Computed values

Task: estimate the r2SCAN+rVV10 result for monoclinic WSn2O5 in P2_1/c.
Answer: C11 113 GPa, C12 13.1 GPa, C13 20.0 GPa, C22 44.1 GPa, C23 16.4 GPa and C33 76.8 GPa

Task: estimate the r²SCAN result for monoclinic Ti8C4O3 in C2/m.
Answer: C11 450 GPa, C12 114 GPa, C13 124 GPa, C22 408 GPa, C23 122 GPa and C33 434 GPa

Task: estimate the r²SCAN result for monoclinic HgSr2O2Br2 in C2/m.
Answer: C11 82.0 GPa, C12 33.0 GPa, C13 32.7 GPa, C22 68.9 GPa, C23 28.7 GPa and C33 61.6 GPa

Q: What does r²SCAN give for rhombohedral Al2GaPd4Y in R-3m?
A: The C11 is 219 GPa, the C12 is 102 GPa, the C13 is 89.7 GPa, the C33 is 135 GPa, the C44 is 50.4 GPa and the C14 is -4.9 GPa.